Computed values

r²SCAN+rVV10 gives trigonal Mg2LaSb2 [P-3m1, no. 164] a zz component of the La electric-field-gradient tensor in its principal axis system of -0.16 ×10²¹ V/m², an EFG asymmetry parameter η at the La site of 0.00, a magnitude of the La quadrupole coupling constant of 0.780 MHz, a La NQR frequency ν_NQR (highest line) of 0.167 MHz, a zz component of the Mg electric-field-gradient tensor in its principal axis system of -0.05 ×10²¹ V/m² and an EFG asymmetry parameter η at the Mg site of 0.00.

DFT-r2SCAN gives tetragonal Sn4Ir3RhBa2 [P-4m2, no. 115] a zz component of the Ba electric-field-gradient tensor in its principal axis system of 2.75 ×10²¹ V/m², an EFG asymmetry parameter η at the Ba site of 0.65, a magnitude of the Ba quadrupole coupling constant of 15.7 MHz, a Ba NQR frequency ν_NQR (highest line) of 8.38 MHz and an EFG asymmetry parameter η at the Rh site of 0.00.

DFT-r2SCAN gives orthorhombic Zn5Cu4Ru [Pmmm, no. 47] a zz component of the Ru electric-field-gradient tensor in its principal axis system of -1.95 ×10²¹ V/m², an EFG asymmetry parameter η at the Ru site of 0.55, a magnitude of the Ru quadrupole coupling constant of 21.7 MHz and a Ru NQR frequency ν_NQR (highest line) of 6.18 MHz.

r²SCAN+rVV10 predicts that orthorhombic Ca2GeTe4 [Pnma, no. 62] has a zz component of the Ge electric-field-gradient tensor in its principal axis system of 0.64 ×10²¹ V/m², an EFG asymmetry parameter η at the Ge site of 0.70, a magnitude of the Ge quadrupole coupling constant of 3.02 MHz and a Ge NQR frequency ν_NQR (highest line) of 0.483 MHz.